First-principles data

HLE17 predicts that ordered CsAgSe$_{0.5}$Te$_{0.5}$ in No. 99 (remark: doubtful) has a hole effective mass (harmonic mean over directions) of 0.821 m_0.